[r2SCAN + SOC] RbMnBi in P4/nmm: Mn orbital magnetic moment (spin quantization axis along c) = 0.070 μB
[r2SCAN + SOC] RhRuFeGe in F-43m: orbital moment per Fe atom (M ∥ a) = 0.050 μB, orbital moment per Ru atom (M ∥ a) = 0.005 μB, orbital moment per Rh atom (M ∥ a) = 0.022 μB
[r2SCAN + SOC] Sr₄Sb₂N in I4/mmm: orbital moment per N atom (M ∥ a) = -0.004 μB
[r2SCAN + SOC] V2Co3Ga3 in Immm: orbital moment per V atom (M ∥ a) = -0.005 μB, orbital magnetic moment of vanadium with spins along the b axis = -0.001 μB
[r2SCAN + SOC] Sc2ZrCo2 in P4/mbm: Co orbital moment for magnetization along [1 −1 0] = 0.046 μB, Sc orbital magnetic moment (spin quantization axis along c) = 0.000 μB, Co orbital magnetic moment (spin quantization axis along c) = 0.041 μB
[r2SCAN + SOC] CoFe₄V in P4/mmm: V orbital magnetic moment (spin quantization axis along c) = -0.023 μB, Co orbital magnetic moment (spin quantization axis along c) = 0.061 μB, orbital moment per V atom (M ∥ a) = -0.026 μB, orbital moment per Co atom (M ∥ a) = 0.063 μB
[r2SCAN + SOC] Ga₂FeY in Cmmm: orbital moment per Fe atom (M ∥ a) = 0.056 μB
[r2SCAN + SOC] CrPS in P2₁3: orbital moment per Cr atom (M ∥ a) = -0.016 μB